Calculated properties

| formula | symmetry | theory | ΔE_hull [meV per atom] | cohesive energy (E_coh) [eV/atom] | total density of states (TDOS) at E_F [per eV per atom] | band value of the electronic specific heat coefficient [mJ/(mol K²)] | theoretical density [g/cm3] |
|---|---|---|---|---|---|---|---|
| CaZn2 | P6/mmm | DFT (r2SCAN) | 28 | 1.96 | 0.62 | 4.41 | 4.40 |